Q: What does revTPSS give for Cs2InAlH6 (space group Fm-3m, #225)?
A: The unit cell volume (40 atoms) is 662.4 Å³ and the volume per atom is 16.56 Å³.

Task: estimate the MACE-MPA-0 (machine-learned potential) result for CuGaC2O6 (space group R-3, #148).
Answer: unit cell volume (hexagonal axes, 30 atoms) 302.4 Å³

Q: What does r2SCAN meta-GGA give for Mg3Al2 (space group P4132, #213)?
A: The unit cell volume (Z = 4) is 394.4 Å³ and the volume per atom is 19.72 Å³.

Q: What does r²SCAN+rVV10 give for Cs2Ni33Ge15 (space group P-3m1, #164)?
A: The unit cell volume (Z = 1) is 663.0 Å³.

Task: estimate the MACE-MPA-0 (machine-learned potential) result for BaCdO2 (space group Pnma, #62).
Answer: unit cell volume (16 atoms) 284.1 Å³

Task: estimate the DFT-LDA result for Cu2CdPbS4 (space group I-42m, #121).
Answer: unit cell volume 333.8 Å³, number of formula units Z 2 and volume per atom 20.86 Å³

Task: estimate the SevenNet-l3i5 (machine-learned potential) result for Bi (space group P63/mmc, #194).
Answer: unit cell volume (2 atoms) 62.97 Å³

Q: What does r²SCAN+rVV10 give for CdClF (space group R-3m, #166)?
A: The unit cell volume (hexagonal axes) is 337.1 Å³ and the number of formula units Z is 6.

Task: estimate the PET-MAD-S 1.6 (machine-learned potential) result for Sn4Hg2Se2STe3 (space group Pm, #6).
Answer: unit cell volume 371.7 Å³ and number of formula units Z 1

Q: What does r2SCAN meta-GGA give for Ta4Nb3WSi16 (space group P222, #16)?
A: The unit cell volume is 347.3 Å³ and the number of formula units Z is 1.

Q: What does DFT-LDA give for La4Mn7CoGe4 (space group R3m, #160)?
A: The unit cell volume (hexagonal axes) is 870.5 Å³ and the number of formula units Z is 3.

Task: estimate the HISS result for SnGe2SiSe8 (space group P-4, #81).
Answer: unit cell volume 341.6 Å³ and number of formula units Z 1

Q: What does r²SCAN+rVV10 give for RbPd4B2 (space group Cmmm, #65)?
A: The unit cell volume (14 atoms) is 253.8 Å³.

Q: What does r²SCAN+D4 give for LiCa2AgF6 (space group R3)?
A: The unit cell volume (hexagonal axes, 30 atoms) is 418.8 Å³.

Task: estimate the DFT (PBE) result for In3ScO6 (space group R3, #146).
Answer: unit cell volume (hexagonal axes, 30 atoms) 385.5 Å³

Q: What does PET-MAD-S 1.6+D3(BJ) (machine-learned potential) give for MgCd2Te3 (space group I-4m2, #119)?
A: The unit cell volume (Z = 2) is 408.0 Å³.

Q: What does DFT (PBE) give for Pb2MoWO8 (space group I-4, #82)?
A: The unit cell volume (24 atoms) is 377.9 Å³.

Task: estimate the revPBE+D3 result for orthorhombic PdS2.
Answer: unit cell volume (Z = 4) 204.1 Å³ and volume per atom 17.01 Å³

Task: estimate the r2SCAN meta-GGA result for Lu3ScIn2F14 (space group Imm2, #44).
Answer: unit cell volume 636.1 Å³ and number of atoms in the cell 40

Task: estimate the MACE-MPA-0 (machine-learned potential) result for Sc2In2AlN5 (space group R3m).
Answer: unit cell volume (hexagonal axes) 344.3 Å³ and number of formula units Z 3

Task: estimate the MACE-MPA-0 (machine-learned potential) result for InGa6N7 (space group R3m).
Answer: unit cell volume (hexagonal axes) 514.4 Å³ and number of formula units Z 3

Q: What does r²SCAN+rVV10 give for Rb2DyHoTe4 (space group P2/m, #10)?
A: The unit cell volume (Z = 1) is 291.4 Å³ and the volume per atom is 36.43 Å³.

Task: estimate the SCAN result for IrRuCuAl (space group F-43m).
Answer: unit cell volume (Z = 4) 203.5 Å³

Task: estimate the r2SCAN meta-GGA result for Pd3ZnO4 (space group Pm-3n).
Answer: unit cell volume (16 atoms) 184.0 Å³ and volume per atom 11.50 Å³

Q: What does PET-OMat-S (machine-learned potential) give for AlB2-type MgB2 (space group P6/mmm, #191)?
A: The unit cell volume (Z = 1) is 28.85 Å³.

Task: estimate the PET-OMAD-S (machine-learned potential) result for bcc Sr.
Answer: unit cell volume 102.1 Å³ and number of atoms in the cell 2

Task: estimate the r2SCAN meta-GGA result for TaVWMo3 (space group P21/m, #11).
Answer: unit cell volume 187.6 Å³, number of atoms in the cell 12 and volume per atom 15.63 Å³

Task: estimate the DFT-LDA result for GaAl5N5P (space group R3).
Answer: unit cell volume (hexagonal axes, Z = 3) 421.1 Å³ and volume per atom 11.70 Å³

Q: What does r²SCAN+rVV10 give for In2NP (space group Pmc21)?
A: The unit cell volume (8 atoms) is 159.8 Å³ and the volume per atom is 19.97 Å³.

Task: estimate the PET-MAD-S 1.6 (machine-learned potential) result for Ga3AlN4 (space group P3m1, #156).
Answer: unit cell volume 89.10 Å³ and number of formula units Z 1

Task: estimate the r2SCAN meta-GGA result for Cs2VI5Br (space group I4mm, #107).
Answer: unit cell volume (18 atoms) 757.6 Å³

Task: estimate the TM result for Cs2NaTaSe4 (space group I-42m, #121).
Answer: unit cell volume (Z = 2) 542.2 Å³ and volume per atom 33.89 Å³